Au2CuAgS8 (space group P2) | PBEsol | unit cell volume: 227.0 Å³ | number of formula units Z: 1
bcc elemental rubidium | LDA | unit cell volume (2 atoms): 134.3 Å³
HfZr3O8 (space group C2/m) | PBE | unit cell volume: 266.3 Å³ | number of formula units Z: 2
ordered ScAl0.5Ga0.5 (space group Amm2, No. 38) | SG4 | unit cell volume: 155.1 Å³ | number of atoms in the cell: 8